Compound	Symmetry	System	Theory	Result
rhombohedral Y2Fe17N3	-	-	DFT (r2SCAN)	bulk resistivity times mean free path along the axis where the product is largest 31.6 ×10⁻¹⁶ Ω m²; spin polarization of the current 35 %
LiTiF5 (lithium titanium fluoride)	C2/c, monoclinic	hole trapped by its own lattice distortion	DFT (r2SCAN)	E_trap 2.10 eV; energy level above the valence band maximum 4.80 eV; lattice deformation energy 2.70 eV
Fm-3m RbCl(100) on P212121 Ag2GeO3(001)	-	-	r2SCAN+rVV10 with HSE06 band edges	valence band step from Ag2GeO3 to RbCl -2.27 eV; conduction band step from Ag2GeO3 to RbCl 2.78 eV
lithium hexafluorobismuthate (LiBiF6)	R-3, rhombohedral	-	DFT (r2SCAN)	highest polar LO phonon frequency 601 cm-1